Q: What does r2SCAN+rVV10 give for PtAl6 (space group P4/mmm)?
A: The cell volume (7 atoms) is 116.2 Å³.

Q: What does r2SCAN+rVV10 give for Sn2PtSe6 (space group R-3)?
A: The volume of the unit cell (hexagonal axes, Z = 3) is 673.2 Å³.

Q: What does r2SCAN+rVV10 give for Cd4ZnS5 (space group R3m)?
A: The unit-cell volume (hexagonal axes) is 715.2 Å³, the number of formula units Z is 3 and the volume per atom is 23.84 Å³.

Q: What does PBEsol give for BaRh2Sn2 (space group I4/mmm)?
A: The unit cell volume is 233.7 Å³ and the number of formula units Z is 2.

Task: estimate the r2SCAN result for Lu11Y5O24 (space group P1).
Answer: unit cell volume 568.4 Å³ and number of formula units Z 1

Task: estimate the r2SCAN result for CaPt4Bi (space group F-43m).
Answer: cell volume 451.0 Å³, number of atoms in the cell 24 and volume per atom 18.79 Å³

Task: estimate the r2SCAN+rVV10 result for Na5O2Cl (space group I4/mcm).
Answer: cell volume V 527.4 Å³, number of formula units Z 4 and volume per atom 16.48 Å³

Q: What does PET-OMat-S (machine-learned potential) give for Fe6Co4NiPt (space group C2/m)?
A: The volume of the unit cell (24 atoms) is 287.5 Å³.